Simulation summary

DFT-r2SCAN gives GdCl3 [P63/mmc, #194] a net magnetization of 1.75 μB/atom. As measured, GdCl3 (P63/m) has a saturation moment per atom of 1.75 μB.
r2SCAN+rVV10 gives NO2 [P-3m1, #164] a net magnetization of 0.00 μB/atom.
DFT-r2SCAN gives Ca2Mg3Hg3Sb [P63/mcm] a V/N of 26.8 Å³/atom.
DFT-r2SCAN gives AcKF4 [I41/amd, #141] a calculated density of 5.18 g/cm3, an energy relative to the most stable decomposition products of 18 meV atom⁻¹ and an E_coh per atom of 5.35 eV/atom.
DFT-PBE gives FeMnSb2 [P-3m1, #164] a calculated density of 7.99 g/cm3, an energy relative to the most stable decomposition products of 28 meV atom⁻¹, an E_coh per atom of 3.54 eV/atom and a N(EF) of 0.54 per eV per atom.
DFT-r2SCAN predicts that HfLa3Ge2As3 [P63/mcm, #193] has a bulk modulus K of 70 GPa.
MACE-MPA-0+D3(BJ) (machine-learned potential) gives a sheet of GaInSe2 [R3m, #160] (2-layer slab) an energy of cleavage of 0.33 J m-2.
DFT-PBEsol predicts that the (001) surface plane of Co [Fm-3m, #225] (12.2 Å thick layer) has a N(E) within ~0.2 eV of EF of 1.147 states/eV per atom, a DOS spin polarization near EF of -73.85 % and a largest on-site spin moment of 1.839 μB.
DFT-r2SCAN predicts that 2Ha-TaSe2 has a net magnetization of 0.00 μB/atom.
r2SCAN+U predicts that Mn7La2O10 [I-4m2, #119] has a largest site-resolved magnetic moment of 4.01 μB, a saturation magnetisation μ_0M_s of 0.22 T and an energy of the lowest non-ferromagnetic order relative to the ferromagnetic state of -157 meV per magnetic atom.
r2SCAN+D3(BJ) predicts that a sheet of MoWS3Se [Cm, #8] (2-layer slab) has an energy of cleavage of 0.47 J m-2.
DFT-PBEsol gives AlB2-type YB2 a lowest principal resistivity ρ_min at 300 K (phonon scattering only) of 12.05 uOhm cm, a resistivity anisotropy ρ_max/ρ_min of 1.21 and a square-wire resistivity ρ (w = 8 nm, T = 300 K) of 23.6 uOhm cm.
r2SCAN+D3(BJ) predicts that a sheet of GaInSSe (bilayer, parallel stacking, Se above a hollow site) has a bilayer E_bind per unit area of 0.251 J m-2.
RPBE predicts that K [Im-3m, #229] has a N(E) within ~0.2 eV of EF of 0.744 states/eV per atom and an average Fermi velocity of 8.277 10⁵ m/s.
r2SCAN+rVV10 gives HgPSe2S [P-1, #2] a hole effective mass in the heaviest direction of 1.58 mₑ, a hole DOS mass of 0.88 mₑ, a vertical energy spacing from the valence band edge to the next band below of 0.57 eV and a minimum energy spacing between the highest and second-highest valence bands near the band edge of 0.44 eV.
DFT-PBEsol gives Sc2Os [I4/mmm] a resistivity anisotropy ρ_max/ρ_min of 3.67, a lowest principal resistivity ρ_min at 300 K (phonon scattering only) of 8.53 uOhm cm and a square-wire resistivity ρ (w = 8 nm, T = 300 K) of 20.5 uOhm cm.